DFT results

We ran r²SCAN on Mg4InGa3 [P4/mmm] and found that its free-carrier plasma energy without interband screening is 8.91 eV, its smallest principal value of unscreened ħω_p is 8.70 eV, its lowest plasmon frequency is 12.56 eV, its −ε1/ε2 at 633 nm is 8.9, its solar absorptance of an opaque sample is 12 % and its luminous transmittance of a 10 nm thick film is 48 %. We ran r²SCAN on MnNiCuGa [#216] and found that its free-carrier plasma energy without interband screening is 6.38 eV, its lowest plasmon frequency is 14.89 eV, its −ε1/ε2 at 633 nm is 0.21, its solar absorptance of an opaque sample is 41 %, its luminous transmittance of a 10 nm thick film is 37 % and its mean interband ε″ (800–2500 nm) is 11. When ordered Sr₀.₂Ca₀.₈Pd [#123] is calculated with r²SCAN, the free-carrier plasma energy without interband screening is 4.02 eV, the smallest principal value of unscreened ħω_p is 3.94 eV, the lowest plasmon frequency is 9.71 eV, the −ε1/ε2 at 633 nm is 1.3, the solar absorptance of an opaque sample is 33 % and the luminous transmittance of a 10 nm thick film is 47 %. We ran r²SCAN on RuRh₃ [#221] and found that its free-carrier plasma energy without interband screening is 9.02 eV, its lowest plasmon frequency is 9.37 eV, its −ε1/ε2 at 633 nm is 0.95, its solar absorptance of an opaque sample is 17 %, its luminous transmittance of a 10 nm thick film is 8 % and its mean interband ε″ (800–2500 nm) is 75. We ran r²SCAN on NbPdPt2 [Pmmn] and found that its free-carrier plasma energy without interband screening is 4.13 eV, its smallest principal value of unscreened ħω_p is 3.00 eV, its solar absorptance of an opaque sample is 42 %, its luminous transmittance of a 10 nm thick film is 13 %, its width of the hyperbolic frequency range is 0.00 eV and its mean interband ε″ (800–2500 nm) is 30. We ran r²SCAN on ScRh₂P₂ [#139] and found that its free-carrier plasma energy without interband screening is 4.28 eV, its smallest principal value of unscreened ħω_p is 2.95 eV, its lowest plasmon frequency is 6.39 eV, its solar absorptance of an opaque sample is 44 %, its luminous transmittance of a 10 nm thick film is 26 % and its width of the hyperbolic frequency range is 0.00 eV. When alpha-CaGe₂ is calculated with r²SCAN, the free-carrier plasma energy without interband screening is 1.51 eV, the smallest principal value of unscreened ħω_p is 1.43 eV, the lowest plasmon frequency is 14.33 eV, the interband absorption edge is 0.58 eV, the solar absorptance of an opaque sample is 57 % and the luminous transmittance of a 10 nm thick film is 24 %. We ran r²SCAN on Y₅RuAg₂ [#55] and found that its free-carrier plasma energy without interband screening is 2.34 eV, its smallest principal value of unscreened ħω_p is 1.93 eV, its lowest plasmon frequency is 12.02 eV, its −ε1/ε2 at 633 nm is 0.01, its solar absorptance of an opaque sample is 45 % and its luminous transmittance of a 10 nm thick film is 30 %. When SrTiRhP₂ [#119] is calculated with r²SCAN, the free-carrier plasma energy without interband screening is 2.91 eV, the smallest principal value of unscreened ħω_p is 1.53 eV, the lowest plasmon frequency is 16.38 eV, the solar absorptance of an opaque sample is 57 %, the luminous transmittance of a 10 nm thick film is 34 % and the width of the hyperbolic frequency range is 0.00 eV. When BaHf₄Se₈ [#166] is calculated with r²SCAN+rVV10, the free-carrier plasma energy without interband screening is 2.88 eV, the smallest principal value of unscreened ħω_p is 0.72 eV, the lowest plasmon frequency is 1.33 eV, the width of the transparent region above the plasmon frequency is 0.69 eV, the solar absorptance of an opaque sample is 66 % and the luminous transmittance of a 10 nm thick film is 57 %. When La₃Pd₄Si₂ [#12] is calculated with r²SCAN, the free-carrier plasma energy without interband screening is 2.97 eV, the smallest principal value of unscreened ħω_p is 1.71 eV, the lowest plasmon frequency is 12.01 eV, the −ε1/ε2 at 633 nm is 0.42, the solar absorptance of an opaque sample is 43 % and the luminous transmittance of a 10 nm thick film is 38 %. We ran r²SCAN on NaBaPt₂Pb₄ [#38] and found that its free-carrier plasma energy without interband screening is 3.69 eV, its smallest principal value of unscreened ħω_p is 3.50 eV, its lowest plasmon frequency is 11.76 eV, its solar absorptance of an opaque sample is 45 %, its luminous transmittance of a 10 nm thick film is 27 % and its width of the hyperbolic frequency range is 0.00 eV.